{"formula": "Y2Pt4ZnSi3", "sg": "P-4m2", "xc": "DFT-r2SCAN", "bare Drude plasma energy [eV]": 4.65, "lowest unscreened intraband plasma energy over electric-field directions [eV]": 3.36, "lowest plasmon excitation energy [eV]": 17.92, "−ε1/ε2 at 633 nm": 0.43, "opaque-surface solar absorptance α_sol [%]": 41, "visible light transmittance of a 10 nm film [%]": 41}
{"formula": "I4/mcm Zr2Ni(110) on Pa-3 PdSb2(100), fit 2", "xc": "r2SCAN+rVV10", "work of separation (WoS) [J/m2]": 2.92, "shortest interatomic distance across the interface [angstrom]": 2.67, "work function difference (Zr2Ni minus PdSb2) [eV]": -1.12}